α-quartz SiO₂, sodium interstitial by HSE06 (remark: shallow levels aren't counted) -> max. stable charge state 1 e